Computed values

Q: What does r2SCAN meta-GGA give for ErNiGa (Pnma)?
A: The superconducting gap Δ neglecting 4f magnetic moments is 0.11 meV, the London penetration depth in the absence of 4f moments is 66 nm, the superconducting coherence length without 4f magnetic moments is 530 nm, the phonon-enhanced Sommerfeld coefficient is 5.7 mJ/(K² mol of formula units), the D(E_F) including both spins is 0.53 per eV per atom and the intraband plasma frequency Ω_p is 3.7 eV.

Q: What does DFT (PBEsol) give for an In dopant on a Ni site in L12 Ni3Fe (Pm-3m, cubic) (dopant: In, 16.7%)?
A: The average distance from the dopant site to its 12 nearest neighbors is 2.556 Å and the per-atom volume change ΔV/V_0 is 11.25 %.